DFT results

Sn3BiSbSe6 (space group P312) was studied in r2SCAN-L, where its volume of the unit cell equals 326.1 Å³ and its number of atoms in the cell equals 11.